Q: What does EAM (force field) give for cubic Fe7Co (space group Fm-3m, #225)?
A: The volume of the conventional unit cell is 374.7 Å³, the number of formula units Z is 4 and the volume per atom is 11.71 Å³.

Task: estimate the Stillinger-Weber (force field) result for zinc-blende GaN (space group F-43m).
Answer: volume of the unit cell 91.87 Å³ and number of formula units Z 4

Q: What does PET-OMAD-S (machine-learned potential) give for orthorhombic niobium monoboride (space group Pnma, #62)?
A: The unit cell volume (8 atoms) is 89.97 Å³.

Q: What does DFT (r2SCAN) give for monoclinic LiSr2ReN4 (space group P21/m, #11)?
A: The unit-cell volume (16 atoms) is 238.2 Å³.

Task: estimate the rVV10 result for Zn2SnSe4 (space group I-4).
Answer: conventional cell volume 369.4 Å³, number of formula units Z 2 and volume per atom 26.39 Å³

Q: What does MACE-MPA-0 (machine-learned potential) give for tetragonal TiV3 (space group P4/mmm, #123)?
A: The unit cell volume is 56.17 Å³ and the number of formula units Z is 1.

Task: estimate the r2SCAN+SOC result for hexagonal BaAuSi (space group P63/mmc, #194).
Answer: conventional cell volume (6 atoms) 162.0 Å³ and volume per atom 27.00 Å³

Task: estimate the PET-MAD-S 1.6 (machine-learned potential) result for trigonal Ga3N2P (space group P3m1, #156).
Answer: cell volume V 167.8 Å³ and number of atoms in the cell 12

Q: What does DFT (r2SCAN) give for orthorhombic Nb2As (space group Pmma, #51)?
A: The volume of the conventional unit cell is 926.1 Å³ and the number of formula units Z is 18.

Q: What does MS2 give for FeB-type YPt?
A: The unit cell volume (8 atoms) is 174.3 Å³ and the volume per atom is 21.79 Å³.

Q: What does PBE+D3(BJ) give for hexagonal InB5N6 (space group P-6m2, #187)?
A: The cell volume V (12 atoms) is 135.3 Å³.

Q: What does DFT (r2SCAN) give for triclinic CuNi2TeO6 (space group P-1, #2)?
A: The volume of the conventional unit cell is 209.6 Å³, the number of atoms in the cell is 20 and the volume per atom is 10.48 Å³.

Q: What does hybrid DFT (HSE06) give for monoclinic Na2In2SiS6 (space group Cc, #9)?
A: The unit cell volume is 1126 Å³ and the number of atoms in the cell is 44.

Q: What does optB88-vdW give for W2Mo2S3Se5 (space group P3m1)?
A: The unit cell volume is 242.2 Å³ and the number of atoms in the cell is 12.

Q: What does MACE-MPA-0 (machine-learned potential) give for Cs4CrSiBr12 (space group R-3m)?
A: The unit cell volume (hexagonal axes) is 2027 Å³, the number of atoms in the cell is 54 and the volume per atom is 37.53 Å³.

Q: What does DFT (r2SCAN) give for hexagonal lutetium(III) phosphate (space group P6222, #180)?
A: The cell volume V (18 atoms) is 245.5 Å³.